DFT results

| Formula | Space group | System | Method | Remark | Result |
|---|---|---|---|---|---|
| Cu2Bi5O12 | C2/m | neutral Bi vacancy (VBi) (site 2 of 3), relative to the pure elements, supercell of 38 atoms | DFT-LDA | doubtful: it includes the strain energy of another functional's geometry | E_f 5.3 eV |
| C8H6CdCl2N4 | Cmcm | p-type conduction | r2SCAN with spin–orbit coupling | - | absolute Seebeck coefficient S(T = 900 K) at doping level N = 1e+18 cm⁻³ 779 μV/K; absolute Seebeck coefficient S(T = 900 K) at doping level N = 1e+19 cm⁻³ 580 μV/K; absolute Seebeck coefficient S(T = 900 K) at doping level N = 1e+20 cm⁻³ 382 μV/K; absolute Seebeck coefficient S(T = 900 K) at doping level N = 1e+21 cm⁻³ 185 μV/K |